First-principles data

According to r2SCAN meta-GGA, Ba₄Au₃ (space group C2/m, monoclinic) has a NN Ba–Au separation of 3.27 angstrom.
According to optB88-vdW, CoB (space group P6̄m2, hexagonal) (at the lattice parameters of RuB) has a frequency of the lowest Γ-point optical mode (negative values denote imaginary frequencies) of 302.5 cm⁻¹.
At the r²SCAN+rVV10 level, Im-3m W(110) on P-3m1 Pr2O2S(0001) shows a closest atomic contact across the interface of 2.03 angstrom and a dipole-induced potential shift at the interface of 2.35 eV.
At the r²SCAN+U level, CuAsTeO₆ (space group P3̄1c, trigonal) shows a density of states at the Fermi energy including spin-orbit interaction of 0.03 per eV per atom.
According to DFT (PBEsol), Ni on the Cr site (Ni_Cr) in HCrO₂ (space group Pc, monoclinic) (on 1 of 12 sublattice sites) has a unit-cell edge length a of 2.877 angstrom, a unit cell dimension b of 4.316 angstrom, a cell parameter along the c axis of 5.633 angstrom, a ⟨dNN⟩ (dopant site, 6-fold coordination) of 2.017 angstrom and a volume change per atom of -0.301 %.
According to HSE06 hybrid DFT, SrSiO₃ (space group Pna2₁, orthorhombic) has a calculated VBM–CBM gap of 6.04 eV.
According to r2SCAN meta-GGA, RbLiCuF₆ (space group Imma, orthorhombic) has a me* (DOS) of 1.5 m₀, an effective conduction band density of states (300 K) of 4.4e+19 per cm³, an energy of the next same-spin conduction band above the lowest conduction band of 0.27 eV, a hole effective mass of 16 m₀, an effective hole mass for density of states calculations of 14 m₀ and an effective density of states in the valence band at room temperature of 1.3e+21 per cm³.
According to HSE06 hybrid DFT, the O vacancy (V_O) in SrSc₂O₄ (space group Pnma, orthorhombic) (Wyckoff 4c, x = 0.07, y = 0.25, z = 0.57) (remark: further charges may be stable) has a trap level Et − Ev (2+/+) of 3.11 eV, a trap depth Ec − Et (2+/+) of 2.04 eV, a trap level Et − Ev (+/0) of 4.11 eV and a trap depth Ec − Et (+/0) of 1.05 eV.
At the r2SCAN meta-GGA level, SrPd₂Si₂ (space group P4/nmm, tetragonal) shows a reflectance (λ = 450 nm) of 54 %, a reflectance (λ = 550 nm) of 66 %, a reflectance (λ = 633 nm) of 73 % and a reflectance (λ = 650 nm) of 74 %.
According to r²SCAN+rVV10, the (110) surface of Na₂In₂SiS₆ (space group Cc, monoclinic) (remark: perhaps lowered by a distortion) has a surface energy of 0.47 J m-2.
According to r2SCAN meta-GGA, Fe3Ni2Rh3 (space group Immm) has a volume per atom of 12.7 Å3/atom.
According to r2SCAN meta-GGA, ZnBeSe2 (space group Pmn21) (remark: signs depend on the cell's orientation) has an electronic contribution to the Pockels coefficient r42 of -1.24 pm/V, an electronic contribution to the Pockels coefficient r23 of -1.21 pm/V, an electronic contribution to the Pockels coefficient r13 of 1.15 pm/V, an electronic contribution to the Pockels coefficient r51 of 1.14 pm/V and an electronic contribution to the Pockels coefficient r33 of -0.01 pm/V.
At the r2SCAN meta-GGA level, Al₂MoO₄(TeO₃)₂ (space group Pnma, orthorhombic) shows an E_hull of 0.0 meV/atom, a cohesive energy (E_coh) of 5.16 eV atom⁻¹, a mass density of 4.87 g/cm³ and a ΔEf with SOC of -2.097 eV atom⁻¹.
At the r²SCAN+U level, MgNiO₂ (space group I4₁/amd, tetragonal) shows a net spin moment of 0.00 μ_B/atom.
According to revTPSS, NbS₂ (space group P6₃/mmc, hexagonal) has a density of states N(E) averaged over approximately EF ± 0.4 eV of 0.593 states/eV per atom.
At the OFR2 level, B2 VRu (space group Pm3̄m, cubic) (uniaxial strain ∥ [111]: +1.5%) shows a density of states N(E) averaged over approximately EF ± 0.2 eV of 1.618 states/eV per atom, a mean Fermi velocity ⟨vF⟩ of 2.987 10⁵ m/s, an elastic strain energy of 2.483 meV/atom and a uniaxial normal stress (compression negative) of 3.981 GPa.